First-principles data

Calculations on C12H9BrN4O (P-1) with r2SCAN+rVV10 yield a V_zz(O) of -14.8 ×10²¹ V/m², a (V_xx − V_yy)/V_zz at the O site of 0.25, a magnitude of the O quadrupole coupling constant of 9.17 MHz, an O NQR frequency ν_NQR (highest line) of 2.72 MHz, a V_zz(Br) of 73.5 ×10²¹ V/m² and a (V_xx − V_yy)/V_zz at the Br site of 0.08.
Calculations on ScPtIn4 (Cmcm) with r2SCAN yield a V_zz(Sc) of 4.59 ×10²¹ V/m², a (V_xx − V_yy)/V_zz at the Sc site of 0.41, a magnitude of the Sc quadrupole coupling constant of 24.4 MHz and a Sc NQR frequency ν_NQR (highest line) of 5.15 MHz.
Calculations on GaSb (R-3m) with r2SCAN+rVV10 yield a V_zz(Ga) of -5.51 ×10²¹ V/m², a (V_xx − V_yy)/V_zz at the Ga site of 0.00, a magnitude of the Ga quadrupole coupling constant of 22.8 MHz, a Ga NQR frequency ν_NQR (highest line) of 11.4 MHz, a V_zz(Sb) of 23.1 ×10²¹ V/m² and a (V_xx − V_yy)/V_zz at the Sb site of 0.00.
Calculations on Li2BaZn2Si2 (R-3m) with r2SCAN yield a V_zz(Li) of -0.02 ×10²¹ V/m², a V_zz(Ba) of -6.09 ×10²¹ V/m², a (V_xx − V_yy)/V_zz at the Ba site of 0.00, a magnitude of the Ba quadrupole coupling constant of 34.7 MHz, a Ba NQR frequency ν_NQR (highest line) of 17.4 MHz and a V_zz(Zn) of 10.1 ×10²¹ V/m².
With r2SCAN+rVV10, we obtain for C20H22B2N2O14 (P-1) a V_zz(B) of 2.98 ×10²¹ V/m², a (V_xx − V_yy)/V_zz at the B site of 0.24, a magnitude of the B quadrupole coupling constant of 2.92 MHz, a B NQR frequency ν_NQR (highest line) of 1.48 MHz, a V_zz(N) of -2.23 ×10²¹ V/m² and a (V_xx − V_yy)/V_zz at the N site of 0.81.
With r2SCAN, we obtain for TlPb2NpO8 (Cmmm) a V_zz(Tl) of -28.9 ×10²¹ V/m², a (V_xx − V_yy)/V_zz at the Tl site of 0.61, a V_zz(Pb) of -13.2 ×10²¹ V/m² and a (V_xx − V_yy)/V_zz at the Pb site of 0.52.
With r2SCAN+rVV10, we obtain for CsAcGeS4 (P21/m) a V_zz(Cs) of 5.63 ×10²¹ V/m², a (V_xx − V_yy)/V_zz at the Cs site of 0.71, a magnitude of the Cs quadrupole coupling constant of 0.467 MHz, a Cs NQR frequency ν_NQR (highest line) of 0.095 MHz, a V_zz(Ac) of -18.2 ×10²¹ V/m² and a (V_xx − V_yy)/V_zz at the Ac site of 0.83.
With r2SCAN, we obtain for V4C2P (Cmcm) a V_zz(C) of -0.83 ×10²¹ V/m², a (V_xx − V_yy)/V_zz at the C site of 0.47, a V_zz(P) of -2.25 ×10²¹ V/m² and a (V_xx − V_yy)/V_zz at the P site of 0.82.
With r2SCAN, we obtain for ScTi2N3 (Immm) a V_zz(Sc) of -1.54 ×10²¹ V/m², a (V_xx − V_yy)/V_zz at the Sc site of 0.14, a magnitude of the Sc quadrupole coupling constant of 8.22 MHz, a Sc NQR frequency ν_NQR (highest line) of 1.76 MHz, a V_zz(Ti) of 1.23 ×10²¹ V/m² and a (V_xx − V_yy)/V_zz at the Ti site of 0.20.
With r2SCAN, we obtain for MgFeRh4Zn2 (P4/mmm) a V_zz(Mg) of 0.08 ×10²¹ V/m², a (V_xx − V_yy)/V_zz at the Mg site of 0.38, a magnitude of the Mg quadrupole coupling constant of 0.388 MHz, a Mg NQR frequency ν_NQR (highest line) of 0.113 MHz, a V_zz(Fe) of -0.55 ×10²¹ V/m² and a (V_xx − V_yy)/V_zz at the Fe site of 0.03.
Calculations on In2AlCrS6 (C2/c) with r2SCAN yield a V_zz(In) of -7.07 ×10²¹ V/m², a (V_xx − V_yy)/V_zz at the In site of 0.79, a magnitude of the In quadrupole coupling constant of 132 MHz, an In NQR frequency ν_NQR (highest line) of 20.8 MHz, a V_zz(Al) of -1.20 ×10²¹ V/m² and a (V_xx − V_yy)/V_zz at the Al site of 0.07.
Calculations on HfZrCSe (P-6m2) with r2SCAN yield a V_zz(Hf) of 6.60 ×10²¹ V/m², a (V_xx − V_yy)/V_zz at the Hf site of 0.00, a magnitude of the Hf quadrupole coupling constant of 538 MHz, a Hf NQR frequency ν_NQR (highest line) of 115 MHz, a V_zz(Zr) of 1.35 ×10²¹ V/m² and a (V_xx − V_yy)/V_zz at the Zr site of 0.00.